With DFT-HSE06, we obtain for SnAg$_{7}$ (Fm-3m) (+1% equibiaxial strain in (111)) a minimum optical phonon frequency ω$_{min}$ at the Γ point (imaginary modes negative) of 60.34 cm⁻¹. Calculations on YBaSb (I4/mmm) with PET-MAD-S 1.6 (machine-learned potential) yield a minimum optical phonon frequency ω$_{min}$ at the Γ point (imaginary modes negative) of 58.93 cm⁻¹. With DFT-r2SCAN, we obtain for HfZr2TiO8 (Pm) (+3% biaxial strain in the (001) plane, other dimensions held) a minimum optical phonon frequency ω$_{min}$ at the Γ point (imaginary modes negative) of -181.6 cm⁻¹, an average high-frequency dielectric constant of 3.189 and a zero-frequency electronic refractive index (directional average) of 1.786. Calculations on SnIn$_{2}$S (I-42d) with DFT-PBEsol yield a minimum optical phonon frequency ω$_{min}$ at the Γ point (imaginary modes negative) of 36.76 cm⁻¹. With DFT-r2SCAN, we obtain for rock-salt MgSe (Fm-3m) (-3% uniaxial strain along [111]) a minimum optical phonon frequency ω$_{min}$ at the Γ point (imaginary modes negative) of 192.1 cm⁻¹. Calculations on Na2PbHgCl6 (R3) (+0.75% uniaxial strain along [1-100]) with DFT-PBEsol yield a minimum optical phonon frequency ω$_{min}$ at the Γ point (imaginary modes negative) of 50.39 cm⁻¹, an average high-frequency dielectric constant of 3.886 and a zero-frequency electronic refractive index (directional average) of 1.971. With DFT-r2SCAN, we obtain for AlB$_{2}$N$_{3}$ (Cmc2$_{1}$) (+3% equibiaxial strain in (001)) a minimum optical phonon frequency ω$_{min}$ at the Γ point (imaginary modes negative) of 218.3 cm⁻¹, an average lattice thermal conductivity at 300 K of 61.23 W/mK and a directionally averaged lattice thermal conductivity at 300 K without isotope scattering of 63.09 W/mK. Calculations on gamma′-trinickel aluminide (Pm-3m) (+3.6% equibiaxial strain in (110)) with HISS yield a minimum optical phonon frequency ω$_{min}$ at the Γ point (imaginary modes negative) of 195.1 cm⁻¹. Calculations on PbGeTe$_{4}$ (I422) with DFT-PBEsol yield a minimum optical phonon frequency ω$_{min}$ at the Γ point (imaginary modes negative) of -87.85 cm⁻¹. Calculations on Au$_{5}$Pt (Cmmm) (biaxially strained by -3.6% in the (100) plane, cell otherwise fixed) with DFT-r2SCAN yield a minimum optical phonon frequency ω$_{min}$ at the Γ point (imaginary modes negative) of 84.13 cm⁻¹. Calculations on Zn$_{6}$Hg$_{2}$S$_{7}$Se (P3m1) with MACE-MPA-0 (machine-learned potential) yield a minimum optical phonon frequency ω$_{min}$ at the Γ point (imaginary modes negative) of 20.05 cm⁻¹. Calculations on CrHf$_{4}$ (I4/m) with DFT-HSE06 yield a minimum optical phonon frequency ω$_{min}$ at the Γ point (imaginary modes negative) of 53.26 cm⁻¹.